{"compound": "BTO", "space_group": "#38", "method": "PBEsol", "volume of the conventional unit cell [Å³]": 126.8, "number of atoms in the cell": 10, "volume per atom [Å³]": 12.68}
{"compound": "B2 LiTl", "method": "r2SCAN", "volume of the conventional unit cell [Å³]": 40.92, "number of atoms in the cell": 2}
{"compound": "VCr3Se3S3", "space_group": "#1", "method": "MACE-MPA-0 (machine-learned potential)", "remark": "not the ground state", "volume of the conventional unit cell (Z = 1) [Å³]": 190.4}
{"compound": "NaLiSr2H6", "space_group": "#225", "method": "r2SCAN", "volume of the conventional unit cell [Å³]": 489.2, "number of atoms in the cell": 40, "volume per atom [Å³]": 12.23}